Computed values

At the PBEsol level, Co$_{2}$BeSi in Fm$\bar{3}$m, #225 shows a conventional cell volume of 149.3 Å³ and a number of formula units Z of 4.
At the r2SCAN level, FrNaTe in P4/nmm shows a conventional cell volume (Z = 2) of 251.5 Å³.
According to PBEsol, BaPd$_{5}$ in P6/mmm, #191 has a conventional cell volume (6 atoms) of 112.1 Å³.
At the Tersoff (force field) level, SiGe in P3m1, #156 shows a conventional cell volume of 255.3 Å³ and a number of atoms in the cell of 12.
At the PBEsol level, Si$_{2}$CGe in Cm, #8 shows a conventional cell volume (24 atoms) of 360.2 Å³ and a volume per atom of 15.01 Å³.
According to r2SCAN, Sc$_{2}$Ir$_{2}$B in Pmmm, #47 has a conventional cell volume of 290.4 Å³ and a number of atoms in the cell of 20.
At the r2SCAN level, Mn$_{4}$Sb$_{3}$Te in P$\bar{6}$m2, #187 shows a conventional cell volume of 180.4 Å³, a number of formula units Z of 1 and a volume per atom of 22.55 Å³.
According to PBE, BaCo$_{2}$AsPO$_{8}$ in R3, #146 has a conventional cell volume (hexagonal axes) of 509.5 Å³ and a number of atoms in the cell of 39.
According to PBEsol, Hf3CP in Cmcm has a conventional cell volume of 310.3 Å³ and a number of atoms in the cell of 20.
According to PBEsol, Be5Pd in F-43m has a conventional cell volume of 210.5 Å³, a number of formula units Z of 4 and a volume per atom of 8.773 Å³.
At the MACE-MPA-0 (machine-learned potential) level, SrTiO$_{3}$ in P4mm, #99 shows a conventional cell volume of 61.73 Å³ and a number of formula units Z of 1.
At the PBE level, Sr$_{3}$Ni$_{8}$Pb$_{3}$ in Pnnm, #58 shows a conventional cell volume (Z = 2) of 558.0 Å³.
According to r2SCAN+rVV10, tetragonal RbCrF$_{3}$ perovskite has a conventional cell volume (Z = 4) of 298.2 Å³.
According to r2SCAN+rVV10, K$_{2}$Se$_{3}$ in Cmc2$_{1}$, #36 has a conventional cell volume (20 atoms) of 596.8 Å³ and a volume per atom of 29.84 Å³.
At the HSE06 level, Pt$_{6}$AuMn in Fm$\bar{3}$m, #225 (remark: not the ground state) shows a conventional cell volume of 495.6 Å³ and a number of atoms in the cell of 32.
At the EAM (force field) level, FeNi$_{5}$Pt in Imm2, #44 shows a conventional cell volume (14 atoms) of 158.7 Å³.